With DFT (r2SCAN), we obtain for cubic Sr$_{4}$Al$_{6}$O$_{12}$S [I$\bar{4}$3m] a unit-cell volume (46 atoms) of 797.2 Å³. Calculations on La3AlC [Pm-3m] with DFT-PBEsol yield a unit-cell volume (Z = 1) of 135.2 Å³. Calculations on rhombohedral Cd$_{3}$HgS$_{2}$Se$_{2}$ [R3m] with Stillinger-Weber (force field) yield a unit-cell volume (hexagonal axes, 24 atoms) of 631.0 Å³. Calculations on trigonal ZrWMo$_{4}$N$_{6}$ [P3m1] with MS2 yield a unit-cell volume of 123.4 Å³ and a number of atoms in the cell of 12. With GFN1-xTB (tight binding), we obtain for trigonal Ga$_{2}$AlP$_{2}$As [P3m1] a unit-cell volume of 134.0 Å³, a number of atoms in the cell of 6 and a volume per atom of 22.34 Å³. Calculations on monoclinic BaAgF$_{6}$ [C2/m] with DFT-PBEsol yield a unit-cell volume of 237.4 Å³ and a number of atoms in the cell of 16. With DFT-PBEsol, we obtain for cubic SnGe [F$\bar{4}$3m] a unit-cell volume (8 atoms) of 228.4 Å³ and a volume per atom of 28.56 Å³. Calculations on tetragonal La$_{4}$ZrSb$_{5}$ [I4/m] with DFT (r2SCAN) yield a unit-cell volume (Z = 2) of 656.8 Å³ and a volume per atom of 32.84 Å³.